Simulation summary

Al2NAs (Pmma) was studied in r2SCAN+D3(BJ), where its unit cell volume (Z = 2) equals 121.2 Å³.
TiMo7 (P4/mmm, No. 123) was studied in PBEsol, where its unit cell volume (8 atoms) equals 121.9 Å³ and its volume per atom equals 15.24 Å³.
Within r2SCAN, Sr2CoB10 (Pbam, No. 55) is found to have a unit cell volume (Z = 2) of 273.8 Å³.
Within HSE06, Li7O2N (R3m, No. 160) is found to have a unit cell volume (hexagonal axes) of 249.6 Å³, a number of formula units Z of 3 and a volume per atom of 8.320 Å³.
YRhCu (Cmcm) was studied in r2SCAN, where its unit cell volume (12 atoms) equals 213.6 Å³.
Ti2FeCu3Ga2 (Pn-3m) was studied in r2SCAN, where its unit cell volume (16 atoms) equals 211.2 Å³.
Within r2SCAN0, lithium metasilicate (Cmc21, No. 36) is found to have a unit cell volume of 229.9 Å³ and a number of formula units Z of 4.
CdAlS2F (P4/mmm) was studied in revPBE, where its unit cell volume equals 85.71 Å³ and its number of atoms in the cell equals 5.
zinc gallium telluride (Fmm2, No. 42) was studied in PBE, where its unit cell volume equals 876.7 Å³ and its number of atoms in the cell equals 28.
zinc tungstate (I41/a, No. 88) was studied in r2SCAN, where its unit cell volume (24 atoms) equals 267.8 Å³.
Within HSEsol, Cs2Zn3TeS3 (P21/c, No. 14) is found to have a unit cell volume of 987.1 Å³ and a number of atoms in the cell of 36.
tetragonal cesium pertechnetate was studied in r2SCANh, where its unit cell volume (24 atoms) equals 508.6 Å³.
AsTaO4 (Cm, No. 8) was studied in r2SCAN, where its unit cell volume (12 atoms) equals 168.9 Å³ and its volume per atom equals 14.07 Å³.
Within r2SCAN+U, CrHF2 (C2/c) is found to have a unit cell volume (16 atoms) of 176.3 Å³.
Within HSE12, Ba3Ca3As4P2 (R32) is found to have a unit cell volume (hexagonal axes) of 1099 Å³ and a number of formula units Z of 3.
Hf2TiNiSi4 (Pm, No. 6) was studied in PBEsol, where its unit cell volume (8 atoms) equals 122.1 Å³.